Task: estimate the r2SCAN + SOC result for CrVF₅ [No. 15].
Answer: orbital moment of Cr with magnetisation in the [0.09 0 1] direction -0.035 μ_B, orbital moment of V with magnetisation in the [0.09 0 1] direction -0.009 μ_B, orbital magnetic moment of chromium with spins along the b axis -0.027 μ_B and orbital magnetic moment of vanadium with spins along the b axis -0.041 μ_B

Q: What does r2SCAN+rVV10 give for ordered CaMg₀.₅Zn₀.₅Bi₂ [No. 119]?
A: The ⟨ε2^inter⟩ (800–2500 nm) is 6.6.

Task: estimate the DFT-r2SCAN result for FeRh₃Pt₂ [No. 123].
Answer: absolute local spin moment on Fe including SOC 3.23 μ_B, absolute local spin moment on Pt including SOC 0.17 μ_B and total spin magnetization with SOC 0.97 μB per formula unit

Task: estimate the DFT-r2SCAN result for BaAgAl₂Sn [No. 107].
Answer: formation energy per atom -0.38 eV atom⁻¹

Q: What does DFT-HSE06 give for Cu on Zn's site next to interstitial H in wurtzite ZnO [P63mc]?
A: The Eb (energy released on pairing) for (Cu_Zn–Hᵢ)• from Cu_Zn× + Hᵢ• is 0.46 eV and the Eb (energy released on pairing) for (Cu_Zn–Hᵢ)× from Cu_Zn× + Hᵢ• + e⁻ is 1.29 eV.

Task: estimate the DFT-r2SCAN result for CsCaBiF₆ [No. 74].
Answer: electron occupation of the 2p subshell per fluorine atom 5.7 and barycentre of the filled part of the F 2p band referenced to the valence band edge Ev -2.64 eV

Q: What does DFT-r2SCAN give for Na₂Be₂Si₃O₉ [No. 62]?
A: The electron–LO-phonon coupling constant αe is 3.25, the polaron binding energy E_pol (electron) is 203 meV, the polaron mass for electrons is 1.0 m₀, the hole–LO-phonon Fröhlich coupling αh is 8.51 and the effective longitudinal optical phonon frequency is 60 meV.

Q: What does r2SCAN+D3(BJ) give for ordered W₀.₂₅Mo₀.₇₅S₁.₅Se₀.₅ [No. 44] (+1.8% shear, axes [001] and [100])?
A: The theoretical bandgap energy is 0.80 eV.

Task: estimate the r2SCAN+rVV10 and r2SCAN result for Cs2CdBr4 [P21/c].
Answer: vibrational frequency with the highest IR intensity 181 cm^-1, integrated intensity of the strongest infrared absorption band 61.9 km/mol, ΣI_IR 376 km/mol and highest longitudinal-optic (LO) polar mode frequency 207 cm^-1

Task: estimate the r2SCAN+rVV10 result for Zr2Te3 [R-3].
Answer: K0 58 GPa

Q: What does DFT-r2SCAN give for NaCd4As3 [R-3m]?
A: The stiffness matrix element C11 is 89.8 GPa, the stiffness matrix element C12 is 38.3 GPa, the stiffness matrix element C13 is 20.2 GPa, the stiffness matrix element C33 is 50.3 GPa, the stiffness matrix element C44 is 16.2 GPa and the stiffness matrix element C14 is -0.5 GPa.

Q: What does DFT-r2SCAN give for Cu5SnP [P4/mmm]?
A: The reflectivity (450 nm) is 44 %, the reflectivity (550 nm) is 43 %, the reflectivity (633 nm) is 42 % and the reflectivity (650 nm) is 42 %.

Task: estimate the DFT (LDA) result for TaSbAs [No. 1].
Answer: D(E) averaged from about 0.4 eV below to about 0.4 eV above EF 0.160 states/eV per atom

Task: estimate the DFT-r2SCAN result for YSc₃Ni₄ [No. 166].
Answer: Drude plasma energy ħΩ_p 4.65 eV, Fermi velocity vF (rms) 4.52 ×10⁵ m/s, resistivity–mean free path product (ρλ) 11.0 ×10⁻¹⁶ Ω m², ωp,min 4.42 eV, max. plasma freq. 4.76 eV and ρλ along the most favorable axis 10.6 ×10⁻¹⁶ Ω m²

Task: estimate the r2SCAN+U result for ZnMnSnO₄ [No. 91] (at T = 600 K).
Answer: percentage ratio of third-order to harmonic forces under classical thermal sampling 23, four-phonon share of heat-carrying phonon scattering in per cent 12 and percentage of lattice thermal conductivity from wave-like tunnelling 20

Q: What does r2SCAN+U shifted to the HSE06 gap give for Ag₂PbFeF₈ [No. 10]?
A: The theoretical onset energy in excess of the band gap Eg is 0.10 eV, the energy at which direct absorption first reaches 10 per micrometre is 0.88 eV, the linear absorption coefficient (direct transitions, 589 nm) is 1.8 per μm and the maximum theoretical PV efficiency for a 0.5-micrometer-thick absorber (direct absorption only) is 19.5 %.